{"formula": "manganese cobalt boride MnCoB", "sg": "Pnma, No. 62", "xc": "DFT (r2SCAN)", "E_form [eV atom⁻¹]": -0.3}
{"formula": "Sc3Se2S2", "sg": "C2/m", "case": "+1% biaxial strain in the (001) plane", "xc": "DFT (r2SCAN)", "length of lattice vector a [angstrom]": 12.47, "unit cell dimension b [angstrom]": 3.760, "lattice constant c [angstrom]": 6.541, "ρ [g/cm³]": 3.918, "mean nearest-neighbour (NN) spacing [angstrom]": 2.640, "minimum first-shell coordination distance d_min of S [angstrom]": 2.625}
{"formula": "Ni0.875Ge0.125O", "sg": "Fm-3m", "case": "random alloy", "xc": "r²SCAN+U", "mixing energy per atom (ΔE_mix) [meV per atom]": 29.0, "alloy interaction parameter [eV per shared site]": 0.530, "net spin magnetic moment per atom [μ_B/atom]": 0.00, "ρ [g/cm³]": 6.56, "(V − V_Vegard)/V_Vegard [%]": 0.8}
{"formula": "Ta-W-Nb compound Ta₂W₄Nb", "sg": "R3̄m, No. 166", "xc": "PET-OMat-S (machine-learned potential)", "lowest zone-center optical phonon frequency (negative if imaginary) [cm-1]": 121.7}